Simulation summary

formula; space group; functional; permittivity at 633 nm (ε1); permittivity at 633 nm (ε2)
NbFe2Ir; No. 123; r2SCAN; 0.34; 33
LaNiCuGe2; P4/nmm; r2SCAN; -1.1; 12
La5Bi4Sb; I4/m; r2SCAN+rVV10; 9.9; 9.5
SrAg2Al; No. 166; r2SCAN; -7.6; 4.7